First-principles data

Within self-consistent phonons (a learned potential corrected by r²SCAN+rVV10, on DFT's structure as the potential relaxed it when warm), orthorhombic GeOsSe [Pmn2₁] (temperature: 300) is found to have a lowest static frequency in the superlattice at 300 K by SCPH in a potential corrected to r2SCAN of 48 cm⁻¹, a static frequency of the softest mode that doubles the cell at 300 K by SCPH in a potential corrected to r2SCAN of 76 cm⁻¹, a static frequency of the lowest optical mode at Γ at 300 K by SCPH in a potential corrected to r2SCAN of 109 cm⁻¹, an anharmonicity σ at 300 K by SCPH in a potential corrected to r2SCAN+rVV10 of 0.16, a volume at 300 K by SCPH in a potential corrected to r2SCAN of 17.44 Å³ per atom and a vibrational free energy at 300 K by SCPH in a potential corrected to r2SCAN of -8.6 meV per atom.